{"formula": "Zr₂TiO₆", "sg": "P4₂/mnm", "case": "yttrium on the titanium site", "xc": "r²SCAN, against HSE06's band edges", "acceptor CTL w.r.t. VBM [eV]": 0.22, "trap depth of the deepest defect level, relative to the nearest band edge [eV]": 0.22}
{"formula": "SiSeS", "sg": "P2₁/c", "case": "titanium on the silicon site", "xc": "r²SCAN+rVV10, against HSE06's band edges", "acceptor CTL w.r.t. VBM [eV]": 2.66, "trap depth of the deepest defect level, relative to the nearest band edge [eV]": 1.03}
{"formula": "Al₂GeTe", "sg": "I4̄2d", "case": "cadmium on the aluminum site", "xc": "r²SCAN+rVV10, against HSE06's band edges", "acceptor CTL w.r.t. VBM [eV]": 0.52, "trap depth of the deepest defect level, relative to the nearest band edge [eV]": 0.52}